Within r2SCAN meta-GGA, Ta₃Ti₂B₆ (space group Cmmm) is found to have an intraband plasma frequency of 3.61 eV, a square root of the mean-square Fermi velocity of 4.98 ×10⁵ m/s, a ρλ of 20.3 ×10⁻¹⁶ Ω m², a smallest principal plasma frequency of 2.98 eV, a max. plasma freq. of 4.35 eV and a product of resistivity and electron mean free path along the most favourable axis of 14.8 ×10⁻¹⁶ Ω m². Within r2SCAN meta-GGA, Cu7Ag (space group C2/m) is found to have an elastic tensor component C11 of 216 GPa, an elastic tensor component C12 of 137 GPa, an elastic tensor component C13 of 107 GPa, an elastic tensor component C22 of 180 GPa, an elastic tensor component C23 of 141 GPa and an elastic tensor component C33 of 203 GPa. IrMgBa₂O₆ (space group Fm3̄m) was studied in r2SCAN meta-GGA, where its F_vib(50 K) equals 59 meV per atom, its F_vib(100 K) equals 57 meV per atom, its F_vib(200 K) equals 46 meV per atom, its F_vib(298 K) equals 27 meV per atom, its F_vib(600 K) equals -68 meV per atom and its F_vib(1000 K) equals -251 meV per atom. Within r2SCAN meta-GGA, a (1 0 0)-oriented surface of GaPt₂Zr₂ (space group C2/c) (17.7 Å film) is found to have an E_surf of 2.0 J m⁻². RhRuVMg (space group F4̄3m) was studied in r2SCAN meta-GGA, where its optical reflectivity R at 450 nm equals 65 %, its optical reflectivity R at 550 nm equals 63 %, its optical reflectivity R at 633 nm equals 66 % and its optical reflectivity R at 650 nm equals 66 %. Within r²SCAN with spin–orbit coupling, mobile holes (h⁺) in ordered ZnSe₀.₇₅S₀.₂₅ (space group P4̄3m) is found to have a 600 K Seebeck coefficient when doped to 1e+18 carriers per cubic centimeter of 617 μV/K, a 600 K Seebeck coefficient when doped to 1e+19 carriers per cubic centimeter of 420 μV/K, a 600 K Seebeck coefficient when doped to 1e+20 carriers per cubic centimeter of 233 μV/K and a 600 K Seebeck coefficient when doped to 1e+21 carriers per cubic centimeter of 100 μV/K. Within r2SCAN meta-GGA, UPu5P6 (space group C2/m) is found to have a number of 3p electrons per phosphorus atom in filled states of 3.5 and a P 3p-band center vs. E_F (occupied states) of -2.43 eV. Ti2AuGa3 (space group Imm2) was studied in r2SCAN meta-GGA, where its main component V_zz of the EFG tensor at Ti equals -6.20 ×10²¹ V/m², its EFG asymmetry parameter η at the Ti site equals 0.09, its magnitude of the Ti quadrupole coupling constant equals 37.0 MHz and its highest Ti NQR frequency equals 7.93 MHz. PdNiFe₂N (space group P4/mmm) was studied in r2SCAN meta-GGA, where its volume scaling exponent of the magnetic moment equals 0.28 and its bulk modulus of elasticity equals 205 GPa. Within r2SCAN meta-GGA, CoFe₂Mn (space group I4/mmm) is found to have a mass per unit volume of 7.98 g cm⁻³, a decomposition energy (negative if stable) of 195 meV per atom, an atomization energy per atom of 4.28 eV/atom and an electronic density of states at the Fermi level N(E_F) of 0.53 per eV per atom. ordered Mg₀.₇₅Zn₀.₂₅Rh (space group R3̄m) was studied in r2SCAN meta-GGA, where its Re ε_r at 633 nm wavelength equals -4.3 and its ε_2 at 633 nm equals 9.7. Zn₃RbF₉ (space group P6/mmm) was studied in r2SCAN meta-GGA, where its light transmittance τ_v of a 10 nm layer equals 88 %, its width of the hyperbolic frequency range equals 0.00 eV and its average imaginary part of the interband relative permittivity (800–2500 nm) equals 2.8. Within r²SCAN+rVV10, Sn₂PbI₆ (space group R3̄m) is found to have an average Bader volume of Pb of 26.5 Å³, an average Bader volume of Sn of 25.3 Å³ and an average Bader volume of I of 48.6 Å³. Al₂ZnAu₅ (space group C2/c) was studied in r2SCAN meta-GGA, where its ρλ figure of merit along the worst transport axis equals 17.3 ×10⁻¹⁶ Ω m². Within r2SCAN meta-GGA, ZrLi₂TeO₆ (space group R3) (remark: signs depend on the cell's orientation) is found to have a 33 component of the linear electro-optic tensor r of 4.64 pm/V, a 13 component of the linear electro-optic tensor r of -2.56 pm/V, a 22 component of the linear electro-optic tensor r of -0.86 pm/V, a 11 component of the linear electro-optic tensor r of -0.44 pm/V, a 41 component of the linear electro-optic tensor r of -0.36 pm/V and a 51 component of the linear electro-optic tensor r of 0.08 pm/V. Within r2SCAN meta-GGA, Sm₁₈Si₄As₁₇ (space group R3̄m) (remark: 4f levels left out) is found to have a calculated energy gap of 0.0 eV. SrGeNb₂O₈ (space group C2/m) (-1% biaxial strain in the (001) plane) was studied in PET-OMAD-S (machine-learned potential), where its frequency of the lowest Γ-point optical mode (negative values denote imaginary frequencies) equals 55.20 cm^-1. non-crystalline tantalum barium oxide (Ba/(Ta+Ba) = 0.12) was studied in r²SCAN with HSE06's shift (remark: a learned potential made the glass), where its calculated Tauc-plot optical bandgap equals 4.629 eV and its refractive index at 633 nm equals 2.059. Within r2SCAN meta-GGA, CaLiBr₃ (space group R3c) is found to have a volume of 28 Å3/atom. Within r²SCAN+rVV10, AlSi₅B₂₃ (space group P1) is found to have a decomposition energy (negative if stable) of 17 meV per atom. Au₅Sr₆P (space group Immm) was studied in r2SCAN meta-GGA, where its ρλ figure of merit along the worst transport axis equals 38.3 ×10⁻¹⁶ Ω m². Within r²SCAN+U, Ba4Mn3O10 (space group Cmce) is found to have a specific heat c at T = 300 K of 0.395 kJ/(kg K). SrCuSb (space group P-6m2) was studied in r²SCAN+rVV10, where its unscreened free-electron (Drude) plasma energy equals 1.95 eV, its smallest principal Drude plasma energy ħω_p equals 1.45 eV, its lowest plasmon energy equals 0.68 eV, its width of the transparent region above the plasmon frequency equals 0.85 eV, its solar absorptivity of the opaque material equals 63 % and its light transmittance τ_v of a 10 nm layer equals 22 %. Within r²SCANh, CaC₂ (calcium carbide) (space group P2) is found to have a net magnetization of 0.0 μ_B/atom. Within r2SCAN meta-GGA, PdIr₂Zr (space group P4/mmm) is found to have a magnitude of the Pd quadrupole coupling constant of 40.3 MHz and a highest Pd NQR frequency of 12.1 MHz. UAc₃Ce₂N₆ (space group C2/m) was studied in r2SCAN meta-GGA, where its ρλ figure of merit along the worst transport axis equals 79.2 ×10⁻¹⁶ Ω m². Within r2SCAN meta-GGA, BaBiO₅As (space group C2/m) (remark: elastically unstable) is found to have an elastic tensor component C11 of 128 GPa, an elastic tensor component C12 of 79.5 GPa, an elastic tensor component C13 of 35.7 GPa, an elastic tensor component C22 of 105 GPa, an elastic tensor component C23 of 19.8 GPa and an elastic tensor component C33 of 79.5 GPa. Within r2SCAN meta-GGA, Ti₃HfN (space group Pmn2₁) is found to have a volume of 16 Å3/atom. Within GGA-PBEsol, ZnBa₂SeO₆ (space group Fm3̄m) (remark: without LO-TO splitting) is found to have a maximum zone-center phonon frequency (no LO-TO splitting) of 613 cm^-1. AlCo₂NaF₈ (space group P2/m) was studied in r²SCAN+U, where its average Bader volume of Na equals 7.5 Å³, its average Bader volume of Co equals 9.5 Å³, its average Bader volume of Al equals 3.1 Å³ and its average Bader volume of F equals 13.5 Å³. Within r2SCAN meta-GGA, MnY₂SrN₄ (space group Cmcm) is found to have a volume of 15 Å3/atom. tetragonal β-bismuth oxide was studied in r2SCAN meta-GGA, where its main component V_zz of the EFG tensor at Bi equals -56.0 ×10²¹ V/m², its EFG asymmetry parameter η at the Bi site equals 0.16, its magnitude of the Bi quadrupole coupling constant equals 571 MHz and its highest Bi NQR frequency equals 95.1 MHz.